## ordered Hg0.5Zn0.5Te (Pmn21)
r²SCAN + SOC results
remark: The undoped crystal's own electrons and holes change the coefficient by 10 μV/K or more up to 10¹⁸ per cm³ at 600 K and up to 10¹⁹ at 900 K, and the second set's often at heavier doping and lower temperature too. Those values, of which some even have their sign reversed, hang on the gap, and on giving electrons and holes the same relaxation time. r2SCAN usually makes a gap too narrow. HSE06 gives these bands a gap of 0.69 eV
Seebeck coefficient at zero doping and T = 300 K: -408 uV/K
Seebeck coefficient at zero doping and T = 600 K: -211 uV/K
Seebeck coefficient at zero doping and T = 900 K: -144 uV/K

## double perovskite Sr2YSbO6
DFT (r2SCAN) results
energy spacing of the two uppermost valence bands: 0.00 eV

## TbTc2 (P63/mmc)
DFT (r2SCAN) results
intraband plasma frequency: 3.79 eV
Fermi velocity vF (rms): 2.90 ×10⁵ m/s
ρ0 × λ: 11.9 ×10⁻¹⁶ Ω m²
lowest free-carrier plasma energy: 3.41 eV
maximum Drude plasma frequency: 3.97 eV
resistivity scaling figure of merit ρλ for the best axis: 11.0 ×10⁻¹⁶ Ω m²

## C6H6In2Cl2Se4 (P-1), at 1 GPa
r²SCAN+D3(BJ) results
CBM effective mass: 0.99 m₀

## CaAg(CO3)2 (C2/c)
DFT (r2SCAN) results
effective mass of electrons at an angle of 13° to the normal of the ab plane: 5.5 m₀
effective mass of electrons at an angle of 13° to the crystallographic a axis: 17 m₀
me*[010]: 46 m₀

## VTi2SiC4 (P3m1), -1.5% strain along [11-20], no Poisson relaxation
PET-OMat-S (machine-learned potential) results
strain energy: 2.389 meV per atom
σ_uniaxial (tensile > 0): -4.294 GPa

## zinc selenide (R3m)
DFT (r2SCAN) results
total (electronic + ionic) dielectric constant: 9
expt.: ZnSe (F-43m): static permittivity = 9.1 (clamped)

## Hf4RhAl (I422)
DFT (r2SCAN) results
spectral width of the hyperbolic regime: 0.00 eV
avg. Im ε_inter for λ from 800 to 2500 nm: 63

## rock-salt calcium oxide
r²SCAN+D3(BJ) results
mean electronic dielectric constant ε∞: 3.530
directionally averaged long-wavelength refractive index: 1.879
Δn (ne − no): 0.000
expt.: electronic permittivity = 3.28 (NaCl type), refractive index = 1.84 (lime, cubic, at 589 nm)

## TaMo7 (Pmmm)
DFT (r2SCAN) results
unscreened Drude plasma energy: 7.60 eV
smallest principal value of unscreened ħω_p: 7.45 eV
lowest plasmon frequency: 11.08 eV
solar-weighted absorptance of an optically thick sample: 34 %
visible light transmittance of a 10 nm film: 14 %
spectral width of the hyperbolic regime: 0.00 eV

## Mg3ZnGa (P1)
DFT (r2SCAN) results
400–700 nm absorption cross section per volume of a sphere in water in the small-particle limit: 6.9 μm²/μm³
700–1350 nm absorption cross section per volume of a sphere in water in the small-particle limit: 1.8 μm²/μm³

## TaPdGeSi (Pmn21)
DFT (PBEsol) results
heat of formation: -0.3 eV atom⁻¹